Simulation summary

* MgMnCrS$_{4}$ (space group No. 15): DFT (r2SCAN) hole mass (at 17° from the normal to the ab plane) 0.91 m_e, hole mass (along b) 1.2 m_e, hole mass (at 17° from a) 1.3 m_e
* YFe$_{2}$Si$_{2}$(116) surface (space group No. 139): DFT (r2SCAN) surface energy 1.81 J/m²
* I4/mmm Gd2BiO2(103) on Fm-3m TiN(100): r2SCAN+rVV10 work of separation 1.22 J/m², shortest distance across 2.01 Å, contact potential 0.779 eV
* Cu2GaBSe4 (space group I-4), holes: HSE06 + spin-orbit coupling Seebeck coefficient at 300 K (doping 1e+18 per cm³) 479 μV/K, Seebeck coefficient at 300 K (doping 1e+19 per cm³) 289 μV/K, Seebeck coefficient at 300 K (doping 1e+20 per cm³) 139 μV/K, Seebeck coefficient at 300 K (doping 1e+21 per cm³) 55 μV/K
* Sn$_{3}$Se$_{3}$S (space group No. 11): r2SCAN+rVV10 states at Fermi level with spin-orbit coupling 0.02 per eV per atom
* Ca$_{2}$ZrS$_{4}$ (space group No. 55): DFT (r2SCAN) strongest infrared line 243 cm-1, strongest infrared line's intensity 1067 km/mol, total infrared intensity 4487 km/mol, highest polar longitudinal frequency 368 cm-1
* Ba$_{3}$Bi$_{2}$Se$_{6}$ (space group No. 12): hybrid DFT (HSE06) calculated band gap 1.24 eV
* ordered Mg$_{0.2}$Cd$_{0.8}$Te (space group No. 119): HSEsol energy of formation -0.64 eV per atom
* Sr$_{2}$CdO$_{3}$ (space group No. 139): DFT (PBEsol) elastic constant C33 192.6 GPa, elastic constant C44 51.41 GPa, Poisson's ratio (Hill average) 0.264, longitudinal speed of sound in a polycrystal 5.418 km/s, transverse speed of sound in a polycrystal 3.068 km/s, elastic Debye temperature 406.2 K
* Y$_{6}$Ge$_{3}$SeS$_{2}$ (space group No. 12): DFT (r2SCAN) reflectance (450 nm) 33 %, reflectance (550 nm) 33 %, reflectance (633 nm) 37 %, reflectance (650 nm) 38 %
* CsOsTaO6 (space group Imma), 189Os Mössbauer spectrum: DFT (r2SCAN) isomer shift against a source of ¹⁸⁹Ir (Os) -0.85 mm/s
* Hf$_{3}$Ni$_{2}$CuZn$_{3}$ (space group No. 189): DFT (r2SCAN) volume 15.2 Å³ per atom
* Lu2Sc2GaAl3O12 (space group P-1): hybrid DFT (HSE06) volume 9.8 Å³ per atom
* Cd$_{3}$Zn$_{4}$Se$_{7}$ (space group No. 160): MACE-MPA-0+D3(BJ) (machine-learned potential) (remark: without LO-TO splitting) top optical phonon 230 cm⁻¹
* yttrium oxyorthogermanate (space group No. 15), arsenic-on-germanium substitution (AsGe), 1 in 4: DD-RSH-CAM calculated gap between filled and empty levels 3.850 eV, net spin moment of the cell 1 μB, largest spin moment on one atom 0.261 μB
* NaCaNi (space group No. 164): DFT (r2SCAN) electrons per atom (filled shells, Ni 3d) 9.0, band centre from the Fermi level (filled shells, Ni 3d) -1.91 eV
* BaPt$_{2}$Au$_{4}$ (space group No. 139): DFT (r2SCAN) states at the Fermi level per eV per atom of its element (Ba 5d) 0.26, states at the Fermi level per eV per atom of its element (Pt 5d) 0.66, states at the Fermi level per eV per atom of its element (Au 5d) 0.11
* Sn$_{6}$SiO$_{8}$ (space group No. 216): GW (G0W0 from r2SCAN) calculated least direct gap 3.20 eV, quasiparticle weight at valence top 0.78, quasiparticle weight at conduction bottom 0.81, calculated band gap with spin-orbit coupling 2.86 eV, calculated least direct gap with spin-orbit coupling 3.17 eV
* RbCO2N5 (space group Cc), electrons: HSE06 + spin-orbit coupling (remark: The electrons are so heavy that they may hop rather than move in bands, which the calculation assumes) Seebeck coefficient at 600 K (doping 1e+18 per cm³) -817 μV/K, Seebeck coefficient at 600 K (doping 1e+19 per cm³) -619 μV/K, Seebeck coefficient at 600 K (doping 1e+20 per cm³) -420 μV/K, Seebeck coefficient at 600 K (doping 1e+21 per cm³) -218 μV/K
* Zr5AsP4 (space group Immm): DFT (r2SCAN) volume 18.9 Å³ per atom
* L12 Co$_{3}$Al: DFT (r2SCAN) interband ε2 (3 eV) 10, interband ε2 (5 eV) 6.9
* Co$_{3}$Ir$_{7}$ (space group No. 12): DFT (r2SCAN) bulk modulus 304 GPa
* NiPtTe$_{4}$ (space group No. 10): hybrid DFT (HSE06) calculated band gap 0.00 eV
* Hf2Se3 (space group R-3): DFT (r2SCAN) (remark: metallic, and in good metals electrons carry most of the heat) bulk over shear modulus 1.58, longitudinal sound speed 3.99 km/s, transverse sound speed 2.33 km/s, mean sound speed 2.59 km/s, Debye temperature 271 K, minimum lattice thermal conductivity 0.60 W/(m K)